Simulation summary

crystal & symmetry & functional & result \\
\hline
orthorhombic Ag4 Cs1 K3 Te8 Ti2 & Amm2, No. 38 & DFT (r2SCAN) & unit cell volume 1233 Å³; number of formula units Z 2 \\
monoclinic Cd1 Mo1 Te2 & C2/m, No. 12 & r2SCAN+rVV10 & conventional cell volume 2910 Å³; number of formula units Z 24; volume per atom 30.31 Å³ \\
orthorhombic Ag2 Al1 Sr2 & Fdd2, No. 43 & revTPSS & unit cell volume 1076 Å³; number of formula units Z 8 \\
monoclinic S2 Se4 Ti2 Zr1 & C2/m, No. 12 & rVV10 & conventional cell volume (18 atoms) 410.1 Å³ \\
Mn6Ge & P-1 & DFT (r2SCAN) & cell volume V (Z = 1) 100.7 Å³ \\
AcSi & Cmcm & r2SCAN+rVV10 & cell volume V (8 atoms) 226.9 Å³ \\
orthorhombic Mo1 Re1 S4 & Pmma, No. 51 & PBE+D3(BJ) & cell volume 203.7 Å³; number of atoms in the cell 12 \\
Co2P2O7 & C2/m & DFT (PBEsol) & volume of the conventional unit cell (22 atoms) 232.7 Å³ \\
ZnN6 & C2 & PET-OMat-S (machine-learned potential) & volume of the conventional unit cell 432.4 Å³; number of formula units Z 4 \\
ScAl2Ga6 & P6/mmm & DFT (r2SCAN) & unit cell volume 155.7 Å³; number of formula units Z 1; volume per atom 17.30 Å³ \\
rhombohedral In2 Zn5 & R-3m, No. 166 & DFT (PBEsol) & cell volume V (hexagonal axes) 385.4 Å³; number of formula units Z 3 \\
tetragonal Ag1 Ga1 Ge1 Se4 & I-4, No. 82 & PET-OMat-S (machine-learned potential) & volume of the conventional unit cell 370.0 Å³; number of formula units Z 2 \\
BaSrTi2O6 & I4mm & PET-OMat-S (machine-learned potential) & unit cell volume (20 atoms) 258.7 Å³ \\
Ni3ZnC & Pm-3m & DFT (PBE) & conventional cell volume 53.65 Å³; number of atoms in the cell 5 \\
monoclinic Ni2 Si2 Zn1 & C2/m, No. 12 & DFT (r2SCAN) & cell volume (10 atoms) 135.9 Å³; volume per atom 13.59 Å³ \\
rhombohedral Ba2 Ga12 La5 Sr1 & R-3m, No. 166 & r2SCAN+rVV10 & unit cell volume (hexagonal axes, Z = 3) 1681 Å³ \\
triclinic CH7Ga3O & P-1, No. 2 & rVV10 & unit cell volume 348.0 Å³; number of atoms in the cell 24 \\
In3BP2As2 & Cm & DFT (PBE) & volume of the unit cell 376.1 Å³; number of atoms in the cell 16; volume per atom 23.50 Å³ \\
trigonal Pb1 Te6 Zn5 & P3m1, No. 156 & DFT (PBEsol) & unit cell volume 363.6 Å³; number of atoms in the cell 12 \\
hexagonal Na1 Pd5 & P6/mmm, No. 191 & DFT (PBEsol) & conventional cell volume (Z = 1) 103.4 Å³ \\
Tl2TeBr6 & I4/m & DFT (r2SCAN) & cell volume (Z = 2) 610.9 Å³ \\
cubic CdS & F-43m, No. 216 & PET-OMAD-S+D3(BJ) (machine-learned potential) & volume of the conventional unit cell 192.3 Å³; number of atoms in the cell 8 \\
orthorhombic Ba1 Na3 P3 Sr2 & Amm2, No. 38 & MACE-MPA-0 (machine-learned potential) & unit cell volume (Z = 2) 478.6 Å³; volume per atom 26.59 Å³ \\
trigonal Mo2 Nb4 Ti3 & P-3m1, No. 164 & PET-OMAD-S (machine-learned potential) & cell volume V (9 atoms) 148.0 Å³ \\
tetragonal Pd1 Pt1 Rh1 Ta1 & I-4m2, No. 119 & DFT (PBEsol) & unit cell volume 119.0 Å³; number of atoms in the cell 8 \\
orthorhombic Mg2 N2 Zn1 & Ibam, No. 72 & DFT (r2SCAN) & unit cell volume (Z = 4) 266.2 Å³ \\
monoclinic La1 Li1 P2 & P21/m, No. 11 & DFT (r2SCAN) & unit-cell volume (Z = 2) 162.3 Å³ \\
monoclinic Cu7 Hg3 & C2/m, No. 12 & PET-MAD-S 1.6 (machine-learned potential) & cell volume 285.8 Å³; number of atoms in the cell 20 \\
orthorhombic Co3 Fe1 Mn4 & Pmmm, No. 47 & DFT (PBEsol) & unit cell volume 87.76 Å³; number of formula units Z 1 \\
trigonal Cl2 Mg1 & P-31m, No. 162 & r2SCANh & volume of the unit cell 190.6 Å³; number of formula units Z 3 \\
orthorhombic Ru1 Ti3 & Cmcm, No. 63 & PET-MAD-S 1.6 (machine-learned potential) & volume of the unit cell 251.3 Å³; number of atoms in the cell 16 \\
δ′-Ti2N & - & TM & volume of the conventional unit cell 150.7 Å³; number of atoms in the cell 12 \\